DFT results

With r²SCAN+rVV10 with HSE06 band edges, we obtain for an In-on-Cd substitution (In_{Cd}) in CdZnTe2 (cadmium zinc telluride) [Cm, no. 8] (Wyckoff site 2a, (x, y, z) = (0, 0, 0), atomic chemical potentials minimizing the defect formation energy) a defect formation energy ΔHD,q (q = +1, EF = EV) of -0.69 eV and a defect formation energy ΔHD,q (q = -1, EF = EV) of 2.64 eV. With r²SCAN+rVV10 with HSE06 band edges, we obtain for a Pr-on-Sr substitution (Pr_{Sr}) in Ba3Sr3Sb2N2 [P63/mmc, no. 194] (under the most favorable growth conditions for the defect) a defect formation energy ΔHD,q (q = +1, EF = EV) of -0.23 eV, a defect formation energy ΔHD,q (q = 0, EF = EV) of 0.99 eV and a defect formation energy ΔHD,q (q = -1, EF = EV) of 2.69 eV. Calculations on the Te vacancy (V_{Te}) in Mg3CdTe4 (magnesium cadmium telluride) [P-4m2, no. 115] (2g (0, 0.5, 0.63), in the defect's most favourable growth limit) with r²SCAN+rVV10 with HSE06 band edges yield a defect formation energy ΔHD,q (q = +2, EF = EV) of -0.20 eV, a defect formation energy ΔHD,q (q = +1, EF = EV) of 1.32 eV, a defect formation energy ΔHD,q (q = 0, EF = EV) of 2.02 eV, a defect formation energy ΔHD,q (q = -1, EF = EV) of 4.50 eV, a defect formation energy ΔHD,q (q = -2, EF = EV) of 7.25 eV and a defect formation energy ΔHD,q (q = -3, EF = EV) of 10.64 eV. Calculations on Mg on Bi's site in Bi10O12(SeO4)3 [C2] (site 4c at 0.24 0.5 0.82, in equilibrium with the phases into which the crystal would decompose) with r²SCAN with HSE06 band edges (remark: further charges may be stable) yield a defect formation energy ΔHD,q (q = +2, EF = EV) of -1.01 eV, a defect formation energy ΔHD,q (q = +1, EF = EV) of 0.12 eV and a defect formation energy ΔHD,q (q = -1, EF = EV) of 2.46 eV.